Simulation summary

Pb2Si6C5Ge3 [P3m1, no. 156]
functional: PET-MAD-S 1.6 (machine-learned potential)
cell volume V (Z = 1): 257.9 Å³
volume per atom: 16.12 Å³

HfAg [P4/nmm]
functional: DFT (r2SCAN)
cell volume V (Z = 2): 77.26 Å³

HfTaAs [Pnma, no. 62]
functional: DFT (r2SCAN)
cell volume V (12 atoms): 213.5 Å³

TiSnSe4 [Imma, no. 74]
functional: PET-OMat-S (machine-learned potential)
cell volume V: 617.0 Å³
number of atoms in the cell: 24
volume per atom: 25.71 Å³

Ta8Nb2MoW [I4/mmm, no. 139]
functional: DFT (r2SCAN)
cell volume V (24 atoms): 423.5 Å³

Gd2LaNi13C2 [P6/mmm, no. 191]
functional: PBE+U
cell volume V (Z = 1): 235.1 Å³

Mg2Ag5Sn [P4/mmm, no. 123]
functional: r2SCAN+rVV10
cell volume V (8 atoms): 144.3 Å³

SiGeO4 [Cmmm]
functional: DFT (r2SCAN)
cell volume V: 102.6 Å³
number of atoms in the cell: 12
volume per atom: 8.550 Å³

Sc5Sb4Te [Immm, no. 71]
functional: DFT (r2SCAN)
cell volume V (Z = 2): 511.2 Å³

Fe3Co2Pd [P2/m, no. 10]
functional: DFT-PBEsol
cell volume V: 70.71 Å³
number of formula units Z: 1
volume per atom: 11.79 Å³

ScCu2 [I4/mmm, no. 139]
functional: LAK
cell volume V (6 atoms): 93.66 Å³

Tl2Mn2VTe6 [C2/m]
functional: r2SCAN+rVV10
cell volume V (22 atoms): 649.4 Å³

β-germanium(IV) nitride [P63/m, no. 176]
functional: DFT (r2SCAN)
cell volume V (14 atoms): 173.5 Å³

CaTiPd6 [P4/mmm, no. 123]
functional: DFT (r2SCAN)
cell volume V (8 atoms): 127.4 Å³

ScMgNi5 [P1]
functional: DFT (r2SCAN)
cell volume V: 267.3 Å³
number of atoms in the cell: 21
volume per atom: 12.73 Å³

MgPtAl [P63/mmc, no. 194]
functional: DFT-PBEsol
cell volume V (Z = 2): 94.99 Å³

CuInSiTe4 [I-4, no. 82]
functional: DFT-PBEsol
cell volume V (14 atoms): 424.3 Å³

lanthanum lutetium oxide [P3m1, no. 156]
functional: DFT-PBE
cell volume V (Z = 1): 73.57 Å³
volume per atom: 14.71 Å³

CrRu2 [I4/mmm, no. 139]
functional: DFT-PBEsol
cell volume V (6 atoms): 76.57 Å³

LiNO2 [Imm2, no. 44]
functional: MS-B86bl
cell volume V: 88.54 Å³
number of atoms in the cell: 8
volume per atom: 11.07 Å³

NbTa3CN3 [P3m1, no. 156]
functional: PET-OMat-S (machine-learned potential)
cell volume V: 89.03 Å³
number of atoms in the cell: 8

Ag2ZnS2 [P21/c, no. 14]
functional: vdW-DF
cell volume V (Z = 2): 213.7 Å³

LaSiC6 [P6/mmm, no. 191]
functional: r2SCAN+D4
cell volume V (Z = 2): 194.9 Å³

FeZn2 [P4/mmm, no. 123]
functional: DFT-PBE
cell volume V: 47.73 Å³
number of formula units Z: 1